Computed values

* YAG (Y3Al5O12) in Ia-3d, Al interstitial, at the defect's most favorable μ limit: r2SCAN with HSE06 band edges (remark: further charges may be stable) charge-state +3 formation energy (EF at the VB maximum) -8.49 eV, charge-state +2 formation energy (EF at the VB maximum) -3.42 eV, charge-state +1 formation energy (EF at the VB maximum) 1.96 eV
* Ti6FeGe2 in P-62m: r2SCAN magnetization M 0.00 μB/atom
* KPrTe4 in P4/nbm, temperature: 300 K: r2SCAN+rVV10 force from third-order IFCs as % of that from second-order IFCs at classical thermal displacements 22, four-phonon percentage of the total scattering rate of heat-carrying phonons 6, percent of lattice heat conduction due to interband phonon tunneling 8
* tetragonal perovskite SrSnO3, N at the O position, 4a (0, 0, 0.25): r2SCAN with HSE06 band edges trap depth Ec − Et (0/1−) 1.16 eV
* PSe3Cl in P2_1: r2SCAN+rVV10 EFG tensor eigenvalue Vzz for P 5.33 ×10²¹ V/m², electric field gradient asymmetry η at the phosphorus nucleus 0.87, EFG tensor eigenvalue Vzz for Cl 27.4 ×10²¹ V/m², electric field gradient asymmetry η at the chlorine nucleus 0.03, abs(CQ) for Cl 54.1 MHz, Cl NQR frequency ν_NQR (highest line) 27.0 MHz
* Pd5AgSe in P4/mmm: PBEsol (remark: doubtful) density of states N(E) averaged over approximately EF ± 0.2 eV 0.493 states/eV per atom
* IrPtAl2 in P4/mmm: r2SCAN ε2 at 0.5 eV excluding the intraband (Drude) term 41, ε2 at 0.75 eV excluding the intraband (Drude) term 33, ε2 at 1 eV excluding the intraband (Drude) term 28, ε2 at 1.25 eV excluding the intraband (Drude) term 17, ε2 at 1.5 eV excluding the intraband (Drude) term 11, ε2 at 2 eV excluding the intraband (Drude) term 11
* Cs3AcTa2O8 in P-3m1: HSE06 calculated bandgap 5.79 eV